Computed values

Crystal & Space group & Method & Result \\
\hline
CCrGeMn$_{2}$ & Cmcm & r²SCAN & unit cell volume 240.2 Å³; number of atoms in the cell 20; volume per atom 12.01 Å³ \\
Mo$_{2}$S$_{3}$Se & P3m1 & DFT-LDA & unit cell volume 105.0 Å³; number of formula units Z 1; volume per atom 17.49 Å³ \\
AlCoRuNi intermetallic & Pmmm & MS-PBEl & unit cell volume (Z = 1) 49.40 Å³ \\
K2BiNbO6 & Pmm2 & GGA-PBEsol & unit cell volume 138.0 Å³; number of formula units Z 1 \\
LaRu3B2 & P6/mmm & r²SCAN & unit cell volume 81.42 Å³; number of formula units Z 1 \\
tin cadmium zinc selenide SnCd$_{2}$ZnSe$_{4}$ & P1 & GGA-PBEsol & unit cell volume 422.9 Å³; number of formula units Z 2 \\
FePd$_{2}$Ni intermetallic & P2/m & GGA-PBEsol & unit cell volume 52.21 Å³; number of atoms in the cell 4 \\
Hg4SSe2Te & R3m & Stillinger-Weber (force field) & unit cell volume (hexagonal axes) 685.8 Å³; number of atoms in the cell 24; volume per atom 28.57 Å³ \\
zinc aluminum phosphide Zn$_{4}$AlP & F$\bar{4}$3m & HSE & unit cell volume 1335 Å³; number of formula units Z 4; volume per atom 55.63 Å³ \\
LaLuN$_{4}$O$_{2}$Ta$_{2}$ & Fmm2 & MACE-MPA-0 (machine-learned potential) & unit cell volume 511.6 Å³; number of atoms in the cell 40; volume per atom 12.79 Å³ \\
CsK$_{2}$ intermetallic & Fd$\bar{3}$m & r²SCAN+rVV10 & unit cell volume 2151 Å³; number of atoms in the cell 24 \\
ZnGaAlSe4 & I-4 & DFT-LDA & unit cell volume 320.0 Å³; number of atoms in the cell 14 \\
magnesium zinc sulfide MgZn$_{5}$S$_{6}$ & P3m1 & BLYP+D3 & unit cell volume (12 atoms) 246.7 Å³; volume per atom 20.56 Å³ \\
Ag3Ni & Pm-3m & EAM (force field) & unit cell volume 63.43 Å³; number of atoms in the cell 4 \\
ZnWO4 & I41/a & PET-OMat-S (machine-learned potential) & unit cell volume 279.8 Å³; number of formula units Z 4 \\
LaRuIn$_{4}$ intermetallic & Cmcm & r²SCAN & unit cell volume (Z = 4) 573.4 Å³ \\